First-principles data

Formula & Space group & Functional & Result \\
\hline
TlCs$_{2}$SbBr$_{6}$ & Fm$\bar{3}$m & PBE & volume of the conventional unit cell 1713 Å³; number of formula units Z 4; volume per atom 42.84 Å³ \\
CdLi$_{2}$I$_{4}$ & R3m & r2SCAN+rVV10 & volume of the conventional unit cell (hexagonal axes) 701.6 Å³; number of formula units Z 3 \\
wurtzite SnC & P6$_{3}$mc & PET-OMAD-S (machine-learned potential) & volume of the conventional unit cell 63.78 Å³; number of formula units Z 2 \\
AlMgYGeO$_{6}$ & C2/c & r2SCAN & cell volume (Z = 16) 1768 Å³ \\
Cu$_{2}$MgSrAs$_{2}$ & P$\bar{3}$m1 & r2SCAN & unit cell volume 114.6 Å³; number of formula units Z 1 \\
SnPbCa$_{2}$Te$_{4}$ & I$\bar{4}$m2 & HSE06 & cell volume (16 atoms) 530.2 Å³ \\
ZrHfO & Cmmm & MACE-MPA-0 (machine-learned potential) & unit cell volume 190.6 Å³; number of formula units Z 4 \\
ZnCu$_{2}$GeTeS$_{3}$ & P1 & r2SCAN+rVV10 & volume of the conventional unit cell 161.7 Å³; number of formula units Z 1 \\
SnAl$_{2}$Ga$_{3}$La$_{3}$O$_{14}$ & P321 & r2SCAN & unit cell volume 302.2 Å³; number of atoms in the cell 23 \\
ZrWHf2N4 & P-3m1 & PET-OMat-S (machine-learned potential) & cell volume V 94.05 Å³; number of formula units Z 1 \\
MnMgRbCl$_{6}$ & C2 & HSE06 & cell volume (18 atoms) 526.9 Å³ \\
RhRu & P$\bar{3}$m1 & PBEsol & unit cell volume (Z = 2) 53.73 Å³ \\
AuCuK$_{2}$Cl$_{2}$Br$_{4}$ & I4/mmm & HSE06 & unit cell volume (Z = 2) 615.9 Å³ \\
Cu$_{8}$PbSr$_{3}$O$_{8}$ & P$\bar{1}$ & r2SCAN+U & cell volume 588.4 Å³; number of formula units Z 2; volume per atom 14.71 Å³ \\
PdCaAs & Pnma & r2SCAN & volume of the unit cell (12 atoms) 235.9 Å³; volume per atom 19.66 Å³ \\
SnIn$_{2}$STe$_{2}$ & P3m1 & HSE06 & unit cell volume 176.1 Å³; number of atoms in the cell 6 \\
Sr24Hf6O35Se & P1 & r2SCAN & unit-cell volume 1060 Å³; number of formula units Z 1 \\
Ti3IrN & Pm-3m & r2SCAN-L & volume of the unit cell (Z = 1) 67.69 Å³ \\
Pt$_{2}$Ti$_{4}$SiGe$_{3}$ & Amm2 & r2SCAN & unit-cell volume 309.2 Å³; number of atoms in the cell 20 \\
Mo$_{3}$W$_{2}$ & C2/m & PBEsol & unit-cell volume 154.4 Å³; number of formula units Z 2 \\
NiSi3 & R-3m & r2SCAN & cell volume (hexagonal axes, 24 atoms) 378.2 Å³ \\
Hf$_{3}$TeSe$_{8}$ & R$\bar{3}$m & r2SCAN+rVV10 & conventional cell volume (hexagonal axes, 36 atoms) 957.2 Å³ \\
Pd$_{2}$CuF$_{6}$ & Pbca & r2SCAN+rVV10 & volume of the unit cell (Z = 4) 421.2 Å³ \\
Ni$_{2}$NaO$_{4}$ & P2$_{1}$/m & r2SCAN+U & unit cell volume 153.2 Å³; number of atoms in the cell 14; volume per atom 10.94 Å³ \\
InCdYO$_{4}$ & R3m & LDA & cell volume V (hexagonal axes) 307.0 Å³; number of atoms in the cell 21 \\
GaIn$_{2}$ScCa$_{2}$O$_{8}$ & Cm & HSE06 & conventional cell volume (28 atoms) 372.7 Å³ \\
Ag$_{2}$RhTi & I4/mmm & r2SCAN+rVV10 & volume of the conventional unit cell (Z = 2) 123.5 Å³ \\
L12 Pb$_{3}$Na & - & MACE-MPA-0 (machine-learned potential) & conventional cell volume (Z = 1) 119.3 Å³ \\
Na2Zn2GeSn & P-6m2 & BEEF-vdW & volume of the unit cell 135.8 Å³; number of atoms in the cell 6 \\
GaAlP2 & R3m & PBE & unit cell volume (hexagonal axes) 250.4 Å³; number of formula units Z 3; volume per atom 20.86 Å³ \\
Ta$_{2}$ZnO$_{6}$ & C2/m & r2SCAN & volume of the conventional unit cell (Z = 2) 219.9 Å³; volume per atom 12.22 Å³ \\
Hg$_{4}$Ce$_{3}$Sr & Im$\bar{3}$m & PBEsol & unit cell volume (Z = 2) 434.5 Å³; volume per atom 27.16 Å³ \\